monoclinic CuRuBr6 (space group C2/m, No. 12) by r²SCAN+rVV10 => magnetic moment per atom 0.00 μ_B/atom